Computed values

Within DFT (r2SCAN), MgZnIn4Si2N8 (space group Amm2, no. 38) is found to have a unit-cell volume of 411.5 Å³, a number of atoms in the cell of 32 and a volume per atom of 12.86 Å³. Within SevenNet-l3i5 (machine-learned potential), CrFe2 (space group Fmmm) (remark: doubtful: it relaxed to a cell whose proportions differ from the given one's by over 8%) is found to have a unit cell volume (Z = 4) of 133.8 Å³ and a volume per atom of 11.15 Å³.